Q: What does MACE-MPA-0+D3(BJ) (machine-learned potential) give for LiTaO3 (space group Cmcm)?
A: The unit cell volume is 286.0 Å³ and the number of atoms in the cell is 20.

Q: What does r²SCAN+rVV10 give for Zn3Ta2O8 (space group C2/c)?
A: The unit cell volume (52 atoms) is 629.2 Å³.

Q: What does SevenNet-0+D3(BJ) (machine-learned potential) give for BiCa12P2Sb3O3 (space group Fmm2)?
A: The unit cell volume is 2010 Å³ and the number of atoms in the cell is 84.

Task: estimate the DFT (r2SCAN) result for CuYSrSeS2 (space group Cmcm).
Answer: unit cell volume 555.1 Å³ and number of atoms in the cell 24

Q: What does DFT (PBEsol) give for Sc3As2S (space group Immm)?
A: The unit cell volume is 226.9 Å³ and the number of formula units Z is 2.

Task: estimate the DFT (r2SCAN) result for SnAu2Ga5Sb (space group Imm2).
Answer: unit cell volume (Z = 2) 397.2 Å³

Task: estimate the PBEsol+SOC result for Mo3Ti (space group Fm-3m).
Answer: unit cell volume 243.3 Å³, number of atoms in the cell 16 and volume per atom 15.21 Å³

Q: What does DFT (r2SCAN) give for Ti4C (space group Cmmm)?
A: The unit cell volume (10 atoms) is 151.2 Å³.

Q: What does r²SCAN+U give for CuFeO2 (space group I-42d)?
A: The unit cell volume (Z = 4) is 187.5 Å³.

Task: estimate the DFT (PBEsol) result for SbRhF6 (space group R-3).
Answer: unit cell volume (hexagonal axes) 359.6 Å³ and number of atoms in the cell 24

Task: estimate the HISS result for TiC (space group P-6m2).
Answer: unit cell volume 20.98 Å³ and number of atoms in the cell 2

Task: estimate the HSEsol result for HgMgO2 (space group R-3m).
Answer: unit cell volume (hexagonal axes) 156.1 Å³ and number of formula units Z 3

Task: estimate the DFT (LDA) result for α-Ti (space group P63/mmc).
Answer: unit cell volume 32.09 Å³, number of atoms in the cell 2 and volume per atom 16.04 Å³

Task: estimate the CHGNet 0.3.0 (machine-learned potential) result for CrKS2 (space group R-3m).
Answer: unit cell volume (hexagonal axes) 251.6 Å³ and number of atoms in the cell 12

Q: What does DFT (LDA) give for Pt2Mo (space group Immm)?
A: The unit cell volume is 87.23 Å³, the number of atoms in the cell is 6 and the volume per atom is 14.54 Å³.

Q: What does DFT (r2SCAN) give for Al8Ni2PtIrCo4 (space group Fmm2)?
A: The unit cell volume is 783.8 Å³ and the number of formula units Z is 4.